[HSE06] Bi4In2S9 (P-3c1), (0001) surface, ending in Bi over 3 S and In, from the bulk band edges: surface electron affinity χ = 3.65 eV
[r2SCAN] BaWN3 (C2/m), (110) surface, 14.9 Å film: surface electron affinity χ = 1.15 eV
[r2SCAN] YScS3 (Pnma), (121) facet, outermost layer S, subsurface 2 S, S and S, from the bulk band edges: surface electron affinity χ = 4.19 eV
[r2SCAN] CaTi2O4-type MgAl2O4, (100) facet, outermost layer MgAl2O4, subsurface MgAl2O4, from the bulk band edges: surface electron affinity χ = 0.40 eV
[r2SCAN] CuAu-ordered Ga0.5Al0.5As (P-4m2), (100) facet, outermost layer GaAs, subsurface AlAs, from the bulk band edges: surface electron affinity χ = 3.94 eV
[HSE06] CuAl2AsSe2 (I-4m2), (001) facet, outermost layer a half layer of Cu, subsurface Se, from the bulk band edges: surface electron affinity χ = 3.56 eV
[HSE06] BiInO4 (P2/c), (010) surface, ending in 2 O over In, from the bulk band edges: surface electron affinity χ = 7.44 eV
[r2SCAN] DyAgSe2 (P2_12_12_1), (011) facet, outermost layer Ag, subsurface Se, from the bulk band edges (remark: 4f levels left out): surface electron affinity χ = 3.92 eV